According to DFT (r2SCAN), orthorhombic La2Ru3Ga5 (Ibam) has an average volume of lanthanum atoms by Bader partitioning of 21.1 Å^3, an average volume of ruthenium atoms by Bader partitioning of 21.0 Å^3 and an average volume of gallium atoms by Bader partitioning of 16.8 Å^3. According to r2SCAN+rVV10, orthorhombic KCaAt3 (Cmcm) has an average volume of potassium atoms by Bader partitioning of 23.2 Å^3, an average volume of calcium atoms by Bader partitioning of 15.2 Å^3 and an average volume of astatine atoms by Bader partitioning of 58.1 Å^3. According to DFT (r2SCAN), Ag7Au2 (P-31m) has an average volume of silver atoms by Bader partitioning of 16.8 Å^3 and an average volume of gold atoms by Bader partitioning of 19.3 Å^3. According to DFT (r2SCAN), orthorhombic Ca2Mg3In5 (Ibam) has an average volume of calcium atoms by Bader partitioning of 17.4 Å^3, an average volume of magnesium atoms by Bader partitioning of 9.3 Å^3 and an average volume of indium atoms by Bader partitioning of 40.6 Å^3. According to DFT (r2SCAN), Ti3MoC4 (R-3m) has an average volume of titanium atoms by Bader partitioning of 7.8 Å^3, an average volume of molybdenum atoms by Bader partitioning of 10.9 Å^3 and an average volume of carbon atoms by Bader partitioning of 11.8 Å^3. At the r2SCAN+U level, monoclinic V(PO4)Cl (C2/c) shows an average volume of vanadium atoms by Bader partitioning of 7.3 Å^3, an average volume of phosphorus atoms by Bader partitioning of 2.8 Å^3, an average volume of oxygen atoms by Bader partitioning of 15.1 Å^3 and an average volume of chlorine atoms by Bader partitioning of 24.9 Å^3. According to r2SCAN+rVV10, Ba2Au2Bi (Immm) has an average volume of barium atoms by Bader partitioning of 27.1 Å^3, an average volume of gold atoms by Bader partitioning of 30.4 Å^3 and an average volume of bismuth atoms by Bader partitioning of 39.3 Å^3. According to r2SCAN+rVV10, monoclinic Ga2Te3 (C2/m) has an average volume of gallium atoms by Bader partitioning of 17.6 Å^3 and an average volume of tellurium atoms by Bader partitioning of 40.8 Å^3. At the DFT (r2SCAN) level, rhombohedral La2YFe9 (R-3m) shows an average volume of lanthanum atoms by Bader partitioning of 21.1 Å^3, an average volume of yttrium atoms by Bader partitioning of 15.1 Å^3 and an average volume of iron atoms by Bader partitioning of 15.5 Å^3. At the r2SCAN+rVV10 level, C9H9N5O3 (Cc) shows an average volume of carbon atoms by Bader partitioning of 9.6 Å^3, an average volume of hydrogen atoms by Bader partitioning of 5.1 Å^3, an average volume of oxygen atoms by Bader partitioning of 16.7 Å^3 and an average volume of nitrogen atoms by Bader partitioning of 12.2 Å^3. According to DFT (r2SCAN), tetragonal Er2Mg3Ru (P4/mmm) has an average volume of erbium atoms by Bader partitioning of 18.8 Å^3, an average volume of magnesium atoms by Bader partitioning of 24.5 Å^3 and an average volume of ruthenium atoms by Bader partitioning of 27.1 Å^3. According to DFT (r2SCAN), rhombohedral FeCu4 (R-3m) has an average volume of iron atoms by Bader partitioning of 11.6 Å^3 and an average volume of copper atoms by Bader partitioning of 11.6 Å^3. At the DFT (r2SCAN) level, triclinic Cr4Al11 (P-1) shows an average volume of chromium atoms by Bader partitioning of 17.8 Å^3 and an average volume of aluminum atoms by Bader partitioning of 13.7 Å^3. At the DFT (r2SCAN) level, orthorhombic Na3POS3 (Cmc2_1) shows an average volume of sodium atoms by Bader partitioning of 9.5 Å^3, an average volume of phosphorus atoms by Bader partitioning of 8.0 Å^3, an average volume of oxygen atoms by Bader partitioning of 17.9 Å^3 and an average volume of sulfur atoms by Bader partitioning of 35.9 Å^3. At the r2SCAN+U level, triclinic CuMnNp2O8 (P-1) shows an average volume of copper atoms by Bader partitioning of 9.7 Å^3, an average volume of manganese atoms by Bader partitioning of 8.6 Å^3, an average volume of neptunium atoms by Bader partitioning of 14.7 Å^3 and an average volume of oxygen atoms by Bader partitioning of 12.7 Å^3. At the DFT (r2SCAN) level, Hf2SnF11 (Ibam) shows an average volume of hafnium atoms by Bader partitioning of 9.6 Å^3, an average volume of tin atoms by Bader partitioning of 12.7 Å^3 and an average volume of fluorine atoms by Bader partitioning of 14.2 Å^3.